DFT-PBEsol gives ZrPd2Cd (space group Fm-3m) a softest optical mode frequency at q = 0 (negative if unstable) of 102.2 1/cm, a mean coefficient of linear thermal expansion at T = 300 K of 11.83 10⁻⁶/K, a mode-averaged Grüneisen parameter at T = 300 K of 2.297, an isobaric heat capacity Cp at T = 300 K of 100.92 J/(mol K) and a S(298.15 K) of 165.72 J/(mol K).

DFT-PBEsol gives ZrTaNb2 (space group Fm-3m) a softest optical mode frequency at q = 0 (negative if unstable) of 110.2 1/cm, a mean coefficient of linear thermal expansion at T = 300 K of 8.463 10⁻⁶/K, a mode-averaged Grüneisen parameter at T = 300 K of 1.793, an isobaric heat capacity Cp at T = 300 K of 102.64 J/(mol K) and a S(298.15 K) of 164.60 J/(mol K).

DFT-r2SCAN gives HfNH (space group F-43m, #216) a softest optical mode frequency at q = 0 (negative if unstable) of 388.5 1/cm, a mean coefficient of linear thermal expansion at T = 300 K of 5.695 10⁻⁶/K, a mode-averaged Grüneisen parameter at T = 300 K of 1.642, an isobaric heat capacity Cp at T = 300 K of 42.18 J/(mol K) and a S(298.15 K) of 45.63 J/(mol K).

DFT-PBEsol gives Ba2MgTeO6 (space group Fm-3m, #225) a softest optical mode frequency at q = 0 (negative if unstable) of 122.7 1/cm, a mean high-frequency relative permittivity of 4.097, a mean coefficient of linear thermal expansion at T = 300 K of 11.56 10⁻⁶/K, a mode-averaged Grüneisen parameter at T = 300 K of 1.737, an isobaric heat capacity Cp at T = 300 K of 204.1 J/(mol K) and a S(298.15 K) of 217.3 J/(mol K).

DFT-PBEsol predicts that CdHf3N4 (space group Pm-3m) has a softest optical mode frequency at q = 0 (negative if unstable) of 107.9 1/cm, a mean coefficient of linear thermal expansion at T = 300 K of 6.909 10⁻⁶/K, a mode-averaged Grüneisen parameter at T = 300 K of 1.879, an isobaric heat capacity Cp at T = 300 K of 163.04 J/(mol K) and a S(298.15 K) of 183.84 J/(mol K).

PET-OMAD-S (machine-learned potential) gives Nb2W (space group I4/mmm) a softest optical mode frequency at q = 0 (negative if unstable) of 157.1 1/cm, a mean coefficient of linear thermal expansion at T = 300 K of 6.412 10⁻⁶/K, a mode-averaged Grüneisen parameter at T = 300 K of 1.530, an isobaric heat capacity Cp at T = 300 K of 71.79 J/(mol K) and a S(298.15 K) of 101.55 J/(mol K).

DFT-PBEsol predicts that antiperovskite Y3SnC has a softest optical mode frequency at q = 0 (negative if unstable) of 105.6 1/cm, a mean coefficient of linear thermal expansion at T = 300 K of 8.376 10⁻⁶/K, a mode-averaged Grüneisen parameter at T = 300 K of 1.318, an isobaric heat capacity Cp at T = 300 K of 115.85 J/(mol K) and a S(298.15 K) of 164.95 J/(mol K).

DFT-PBEsol gives VWTaRu (space group F-43m, #216) a softest optical mode frequency at q = 0 (negative if unstable) of 169.3 1/cm, a mean coefficient of linear thermal expansion at T = 300 K of 6.231 10⁻⁶/K, a mode-averaged Grüneisen parameter at T = 300 K of 1.860, an isobaric heat capacity Cp at T = 300 K of 96.84 J/(mol K) and a S(298.15 K) of 127.24 J/(mol K).

DFT-PBEsol gives VPtGa (space group F-43m, #216) a softest optical mode frequency at q = 0 (negative if unstable) of 205.8 1/cm, a mean coefficient of linear thermal expansion at T = 300 K of 6.992 10⁻⁶/K, a mode-averaged Grüneisen parameter at T = 300 K of 1.581, an isobaric heat capacity Cp at T = 300 K of 70.11 J/(mol K) and a S(298.15 K) of 92.16 J/(mol K).

DFT-r2SCAN predicts that barium tritelluride (BaTe3) (space group Cmcm, #63) has a softest optical mode frequency at q = 0 (negative if unstable) of 30.27 1/cm, a mean coefficient of linear thermal expansion at T = 300 K of 25.35 10⁻⁶/K, a mode-averaged Grüneisen parameter at T = 300 K of 1.230, an isobaric heat capacity Cp at T = 300 K of 100.84 J/(mol K) and a S(298.15 K) of 214.40 J/(mol K).

PET-OMAD-S (machine-learned potential) predicts that Na3As-type lithium phosphide (Li3P) has a softest optical mode frequency at q = 0 (negative if unstable) of 125.4 1/cm, a mean coefficient of linear thermal expansion at T = 300 K of 21.96 10⁻⁶/K, an α⊥c(300 K) of 25.91 10⁻⁶/K, a linear thermal expansion coefficient parallel to the c axis at 300 K of 14.06 10⁻⁶/K, a mode-averaged Grüneisen parameter at T = 300 K of 1.099 and an isobaric heat capacity Cp at T = 300 K of 84.20 J/(mol K).

PET-OMAD-S (machine-learned potential) gives CsAuS (space group Cmcm, #63) a softest optical mode frequency at q = 0 (negative if unstable) of 29.83 1/cm, a mean coefficient of linear thermal expansion at T = 300 K of 39.86 10⁻⁶/K, a mode-averaged Grüneisen parameter at T = 300 K of 1.389, an isobaric heat capacity Cp at T = 300 K of 74.79 J/(mol K) and a S(298.15 K) of 148.71 J/(mol K).

DFT-PBEsol predicts that ZrTaN2 (space group P-3m1, #164) has a softest optical mode frequency at q = 0 (negative if unstable) of 145.8 1/cm, a mean coefficient of linear thermal expansion at T = 300 K of 6.369 10⁻⁶/K, an α⊥c(300 K) of 9.079 10⁻⁶/K, a linear thermal expansion coefficient parallel to the c axis at 300 K of 0.949 10⁻⁶/K, a mode-averaged Grüneisen parameter at T = 300 K of 1.873 and an isobaric heat capacity Cp at T = 300 K of 81.28 J/(mol K).

DFT-r2SCAN predicts that VCr2 (space group I4/mmm, #139) has a softest optical mode frequency at q = 0 (negative if unstable) of 253.0 1/cm, a mean coefficient of linear thermal expansion at T = 300 K of 6.276 10⁻⁶/K, an α⊥c(300 K) of 6.275 10⁻⁶/K, a linear thermal expansion coefficient parallel to the c axis at 300 K of 6.279 10⁻⁶/K, a mode-averaged Grüneisen parameter at T = 300 K of 1.543 and an isobaric heat capacity Cp at T = 300 K of 66.96 J/(mol K).

DFT-PBEsol predicts that GaAl2P2As (space group Imm2, #44) has a softest optical mode frequency at q = 0 (negative if unstable) of 89.22 1/cm, a mean coefficient of linear thermal expansion at T = 300 K of 3.395 10⁻⁶/K, a mode-averaged Grüneisen parameter at T = 300 K of 0.488, an isobaric heat capacity Cp at T = 300 K of 129.36 J/(mol K) and a S(298.15 K) of 152.64 J/(mol K).

DFT-r2SCAN predicts that NbAl (space group P63/mmc) has a softest optical mode frequency at q = 0 (negative if unstable) of 101.4 1/cm, a mean coefficient of linear thermal expansion at T = 300 K of 6.727 10⁻⁶/K, an α⊥c(300 K) of 7.197 10⁻⁶/K, a linear thermal expansion coefficient parallel to the c axis at 300 K of 5.788 10⁻⁶/K, a mode-averaged Grüneisen parameter at T = 300 K of 1.345 and an isobaric heat capacity Cp at T = 300 K of 46.60 J/(mol K).